Bi$_{2}$OS$_{2}$ (Cmc2$_{1}$, orthorhombic); r2SCAN; a-axis length: 3.924 Å; unit-cell edge length b: 15.40 Å; lattice parameter c: 7.518 Å; ρ: 7.282 g/cm^3; avg. NN distance r$_{NN}$: 2.439 Å
γ-titanium aluminide (P4/mmm, tetragonal), Rh$_{Ti}$ center, 6.25% Rh doping; r2SCAN; a-axis length: 2.808 Å; lattice parameter c: 4.033 Å; average distance from the impurity site to the 12 nearest atoms: 2.791 Å; relative change in mean atomic volume: -0.983 %
AlCl3, 2D form; r2SCAN; a-axis length: 5.962 Å; thickness between the outermost atoms: 2.653 Å
Si$_{2}$GeSn (R3m, rhombohedral); r2SCAN; a-axis length: 4.074 Å; lattice parameter c: 20.14 Å; ρ: 4.260 g/cm^3; avg. NN distance r$_{NN}$: 2.450 Å; minimum first-shell coordination distance d$_{min}$ of Ge: 2.391 Å; largest Ge–ligand distance in the first coordination shell: 2.562 Å